HfMo3 (Immm); DFT (r2SCAN); electric field gradient V<sub>zz</sub> at Hf: 3.50 ×10²¹ V/m²; Hf quadrupolar asymmetry parameter η<sub>Q</sub>: 0.25; absolute value of the nuclear quadrupole coupling constant of hafnium: 285 MHz; frequency of the uppermost Hf NQR line: 60.7 MHz
cesium pertechnetate (Pnma, #62), valence-band holes; r²SCAN + SOC (remark: The holes are so heavy that they may hop rather than move in bands, which the calculation assumes); peak relaxation-time-normalized power factor at room temperature: 6.4 ×10¹⁰ W/(m K² s); peak relaxation-time-normalized power factor at 600 K: 6.4 ×10¹⁰ W/(m K² s); peak relaxation-time-normalized power factor at 900 K: 6.0 ×10¹⁰ W/(m K² s)
In<sub>7</sub>Cl<sub>9</sub> (Pa-3, #205); r²SCAN+rVV10; formation energy relative to the convex hull: 0.0 meV per atom; cohesive energy of the solid: 3.03 eV/atom; crystallographic density D<sub>x</sub>: 4.26 g/cm^3
SiC6P2H18Cl4 (P21/c); r²SCAN+rVV10; formation energy: -0.43 eV/atom
GdTi<sub>0.625</sub>Ga<sub>0.375</sub>O<sub>3</sub> (Pnma, #62), chemically disordered alloy; r²SCAN+U; formation energy: -3.35 eV/atom
V<sub>4</sub>ZnAlC<sub>2</sub> (P-6m2, #187), lattice parameters set to V<sub>4</sub>AuAlC<sub>2</sub> values; optB86b-vdW; electronic DOS in a window of about ±0.2 eV centered on the Fermi energy: 0.602 states/eV per atom
SrCaO<sub>2</sub> (I4<sub>1</sub>/amd, #141), V<sub>Sr</sub> center; hybrid DFT (HSE06) (remark: further charges may be stable); transition level (+/−) above E<sub>v</sub>: 0.53 eV; transition level (+/−) below E<sub>c</sub>: 4.49 eV; double acceptor level (−/2−) above E<sub>v</sub>: 0.99 eV; double acceptor level (−/2−) below E<sub>c</sub>: 4.02 eV
AgCu<sub>3</sub>Cr<sub>8</sub>Se<sub>16</sub> (R3m, #160); DFT (r2SCAN); bulk elastic modulus: 78 GPa